Compound; Symmetry; System; Functional; Remark; Result
SrSbS2F; P-1; Tb at the Sr position (Tb_Sr), site 2i at 0.23 0.48 0.11, in the growth that favours it most; r2SCAN+rVV10 with HSE06 band edges; further charges may be stable; energy of defect formation with the Fermi level at the gap centre -0.61 eV
Ba4InSbO8; Cmmm; -; r2SCAN meta-GGA; -; "electron–LO-phonon coupling constant αe 2.17; electron-polaron binding energy Eb 111 meV; e⁻ polaron eff. mass 0.63 m₀; average longitudinal optical (LO) phonon energy 50 meV"